Compound & Space group & Functional & Computed electronic band gap [eV] \\
\hline
Pt$_{2}$Ni$_{3}$Si$_{4}$ & P3m1 & AM05 & 0.00 \\